Simulation summary

Task: estimate the r2SCAN+rVV10 result for a (11-20)-oriented surface of trigonal ordered HgTe₀.₈S₀.₂ (space group P3m1, #156).
Answer: E_surf 0.19 J m-2

Task: estimate the DFT (r2SCAN) result for a (110)-oriented surface of monoclinic Fe₆Ga₅ (space group C2/m, #12) (half a plane of Fe termination above FeGa).
Answer: E_surf 1.85 J m-2

Q: What does DFT (r2SCAN) give for a (110)-oriented surface of monoclinic CoPd₅Si₂ (space group P2₁/m, #11)?
A: The E_surf is 1.53 J m-2.

Task: estimate the WC result for a (11-20)-oriented surface of trigonal CoCu₃Al₆ (space group P3m1, #156) (8.1 Å film) (remark: doubtful: it includes the strain energy of another functional's geometry).
Answer: E_surf 1.60 J m-2

Q: What does r2SCAN+rVV10 give for a (11-20)-oriented surface of trigonal ordered BaCd₀.₅Zn₀.₅OS (space group P3m1, #156) (6.1 Å film)?
A: The E_surf is 0.68 J m-2.

Task: estimate the r2SCAN+U result for a (112)-oriented surface of FePO₄-II.
Answer: E_surf 0.58 J m-2

Task: estimate the DFT (PBEsol) result for a (0001)-oriented surface of trigonal Sc₃Rh₂ (space group P-3m1, #164) (11.0 Å film).
Answer: E_surf 1.04 J m-2

Task: estimate the DFT (r2SCAN) result for a (001)-oriented surface of orthorhombic Sr₂Bi₂O₇ (space group Imma, #74) (half a plane of O termination above half a plane of Sr₂Bi₂, half a plane of O and O).
Answer: E_surf 1.24 J m-2

Task: estimate the DFT (r2SCAN) result for a (001)-oriented surface of orthorhombic Pr₂AuP₃ (space group Pnma, #62) (PrP termination above Au).
Answer: E_surf 0.96 J m-2

Q: What does r2SCAN+U give for a (112)-oriented surface of orthorhombic LiCaP (space group Pnma, #62)?
A: The E_surf is 0.97 J m-2.

Task: estimate the DFT (r2SCAN) result for a (130)-oriented surface of tetragonal Mo₂O₅ (space group I-4, #82).
Answer: E_surf 0.79 J m-2

Task: estimate the r2SCAN+rVV10 result for a (110)-oriented surface of orthorhombic ordered Ba₀.₂₅Sr₀.₂₅Ca₀.₅S (space group Imma, #74) (BaSrCa₂S₄ termination above BaSrCa₂S₄).
Answer: E_surf 0.53 J m-2

Q: What does r2SCAN+D4 give for the (001) surface of Au5Cu6Zn (space group Immm) (17.7 Å film)?
A: The E_surf is 1.50 J m-2.

Q: What does DFT (r2SCAN) give for a (332)-oriented surface of tetragonal Ta₂Ga (space group I4/mcm, #140)?
A: The E_surf is 2.59 J m-2.

Q: What does DFT (r2SCAN) give for a (112)-oriented surface of tetragonal ZnFeS₂ (space group P-4m2, #115)?
A: The E_surf is 0.53 J m-2.

Q: What does DFT (r2SCAN) give for a (20-21)-oriented surface of trigonal MgRhBi₂ (space group P-3m1, #164)?
A: The E_surf is 0.73 J m-2.

Q: What does r2SCAN+rVV10 give for a (011)-oriented surface of monoclinic C₆O₂F₄ (space group P2₁/c, #14)?
A: The E_surf is 0.18 J m-2.

Q: What does hybrid DFT (HSE06) give for a (010)-oriented surface of orthorhombic Pd₂B (space group Pnnm, #58) (5.1 Å film) (remark: doubtful: it includes the strain energy of another functional's geometry)?
A: The E_surf is 1.70 J m-2.

Q: What does DFT (r2SCAN) give for the (01-12) surface of Fe6CoSi (space group R-3m)?
A: The E_surf is 2.56 J m-2.

Task: estimate the r2SCAN+rVV10 result for a (001)-oriented surface of tetragonal CuIn₃P₂S₂ (space group P-4m2, #115) (remark: may be polar).
Answer: E_surf 1.09 J m-2

Task: estimate the DFT (r2SCAN) result for a (001)-oriented surface of monoclinic Bi₂GaO₅ (space group C2/c, #15).
Answer: E_surf 0.54 J m-2

Q: What does DFT (r2SCAN) give for a (100)-oriented surface of orthorhombic Zr₅Sb₃ (space group Pnma, #62) (Zr termination above Zr, 2 Sb, 2 Zr, Sb and 2 Zr)?
A: The E_surf is 1.48 J m-2.

Task: estimate the DFT (r2SCAN) result for a (331)-oriented surface of cubic NiPtAl₂ (space group Fm-3m, #225) (no spin).
Answer: E_surf 1.53 J m-2

Q: What does DFT (LDA) give for the (010) surface of Cr4N (space group Fdd2) (9.2 Å film) (remark: doubtful: it includes the strain energy of another functional's geometry)?
A: The E_surf is 3.43 J m-2.

Q: What does DFT (r2SCAN) give for a (100)-oriented surface of cubic Y₄ON₃ (space group Pm-3m, #221)?
A: The E_surf is 1.17 J m-2.

Task: estimate the r2SCAN+rVV10 result for a (001)-oriented surface of monoclinic CoGa₃(NO₂)₄(NO₃)₁₆ (space group C2, #5) (no spin) (remark: may be polar).
Answer: E_surf 0.35 J m-2

Q: What does DFT (LDA) give for a (201)-oriented surface of orthorhombic BaPd₂In (space group Pnma, #62)?
A: The E_surf is 0.91 J m-2.

Task: estimate the DFT (r2SCAN) result for a (311)-oriented surface of cubic LiSiB (space group F-43m, #216) (remark: may be polar).
Answer: E_surf 2.02 J m-2

Task: estimate the DFT (r2SCAN) result for a (100)-oriented surface of tetragonal Sc₂RuIn (space group P4/mmm, #123) (half a plane of Sc termination above RuIn).
Answer: E_surf 1.88 J m-2

Task: estimate the DFT (r2SCAN) result for a (0001)-oriented surface of C14 SrMg₂ (space group P6₃/mmc, #194).
Answer: E_surf 0.68 J m-2

Task: estimate the r2SCAN+SOC result for a (110)-oriented surface of tetragonal Ta₈Nb (space group I4/mmm, #139) (13.9 Å film) (remark: doubtful: it includes the strain energy of another functional's geometry).
Answer: E_surf 2.62 J m-2

Q: What does r2SCAN+rVV10 give for a (001)-oriented surface of tetragonal Sr₄PdH₃O₃ (space group I4mm, #107)?
A: The E_surf is 0.83 J m-2.